Simulation summary

θ-Al₂O₃ / rigid-ion Morse (force field) / volume of the unit cell: 178.7 Å³ / number of atoms in the cell: 20 / volume per atom: 8.934 Å³
molybdenum rhenium sulfide (MoReS₄) (P6̄m2) / rev-vdW-DF2 / unit-cell volume: 105.9 Å³ / number of formula units Z: 1
yttrium platinum aluminum germanide (Y₃PtAl₃Ge₂) (P6̄2m) / r²SCAN / cell volume (Z = 1): 177.9 Å³ / volume per atom: 19.77 Å³
intermetallic Sc₁₁Ni₈Bi₁₁ (C2) / r2SCAN+rVV10 / volume of the conventional unit cell: 1279 Å³ / number of formula units Z: 2 / volume per atom: 21.32 Å³
LiCl·6H2O (C2) / r2SCAN+D3 / volume of the conventional unit cell: 301.6 Å³ / number of atoms in the cell: 40 / volume per atom: 7.540 Å³
La5Ga2 (Ibam) / PBEsol / cell volume: 800.2 Å³ / number of atoms in the cell: 28 / volume per atom: 28.58 Å³
Cd₄SSeTe₂ (Pm) / SevenNet-0 (machine-learned potential) / unit cell volume: 256.7 Å³ / number of formula units Z: 1 / volume per atom: 32.09 Å³
RbCsNa₂SeS (Imm2) / PBEsol / cell volume V: 719.6 Å³ / number of formula units Z: 4 / volume per atom: 29.98 Å³
Ca4CuZn (P4/mmm) / SG4 / unit cell volume: 171.4 Å³ / number of formula units Z: 1 / volume per atom: 28.56 Å³
cobalt nickel vanadium selenide (CoNiV₄Se₈) (P1̄) / MACE-MPA-0 (machine-learned potential) / volume of the conventional unit cell: 245.1 Å³ / number of formula units Z: 1 / volume per atom: 17.51 Å³
intermetallic VCu (P4/mmm) / LDA / unit cell volume (Z = 1): 23.42 Å³
KCrF5 (Immm) / r2SCAN+U / volume of the conventional unit cell (14 atoms): 205.9 Å³